DFT results

Crystal & Space group & Case & Method & Remark & Cleavage energy E_cl [J/m²] \\
\hline
WMo3S8 & Cm & sheet, 1 layer & r2SCAN+D3(BJ) & - & 0.44 \\
Sb2SSeI2 & #26 & isolated sheet, 2 layers thick & PBE+D3(BJ) & - & 0.56 \\
LiBiCl2Br2 & Cmmm & sheet, 2 layers & MACE-MPA-0+D3(BJ) (machine-learned potential) & - & 0.20 \\
CoCrS2Br2 & #25 & isolated sheet, 1 layer thick & LDA & - & 0.23 \\
HfSeTe & #156 & isolated sheet, 1 layer thick & PBE & doubtful: it includes the strain energy of another functional's geometry & -0.05 \\
MoSeTe & #12 & isolated sheet, 2 layers thick & PET-MAD-S 1.6+D3(BJ) (machine-learned potential) & - & 0.46 \\
TaSnSe4 & #10 & isolated sheet, 2 layers thick & PET-OMat-S (machine-learned potential) & doubtful: it includes the strain energy of another functional's geometry & -0.08 \\
BiSb5Se3Te6 & #8 & isolated sheet, 1 layer thick & PET-OMAD-S+D3(BJ) (machine-learned potential) & - & 0.71 \\
WMoTe4 & #59 & isolated sheet, 1 layer thick & LDA & - & 0.34 \\
HgSnSe3 & P3m1 & sheet, 1 layer & PBE+D3(BJ) & - & 0.41 \\
GaS & #166 & isolated sheet, 3 layers thick & PET-MAD-S 1.6+D3(BJ) (machine-learned potential) & - & 0.35 \\
1T-PtSSe & - & isolated sheet, 2 layers thick & PBE+D3(BJ) & - & 0.71 \\
Mo3ReS8 & #6 & isolated sheet, 1 layer thick & PBE+D3(BJ) & - & 0.57 \\
1T-SnSe2 & - & isolated sheet, 3 layers thick & PET-MAD-S 1.6+D3(BJ) (machine-learned potential) & - & 0.31 \\
SnO & Pmn21 & sheet, 3 layers & r2SCAN+rVV10 & - & 0.39 \\
3R-WS2 & - & isolated sheet, 2 layers thick & PET-MAD-S 1.6+D3(BJ) (machine-learned potential) & - & 0.54 \\
SnBiSbTe4 & #160 & isolated sheet, 2 layers thick & vdW-DF-cx & - & 0.40 \\
Bi4Sb2Te9 & #12 & isolated sheet, 2 layers thick & PET-MAD-S 1.6+D3(BJ) (machine-learned potential) & - & 0.33 \\
InSb3Se3Te3 & Cm & sheet, 2 layers & MACE-MPA-0+D3(BJ) (machine-learned potential) & - & 0.42 \\
FeTaSe4 & #8 & isolated sheet, 1 layer thick & PBE+D3(BJ) & - & 0.51 \\
WMo2S3Se3 & Cm & sheet, 2 layers & PET-OMat-S+D3(BJ) (machine-learned potential) & - & 0.54 \\
3R-MoSe2 & R3m & sheet, 1 layer & LDA & - & 0.24 \\
Ga2SeS & #160 & isolated sheet, 2 layers thick & PBE+D3(BJ) & - & 0.30 \\
ZnSiS3 & R3m & sheet, 2 layers & PBE+D3(BJ) & - & 0.45 \\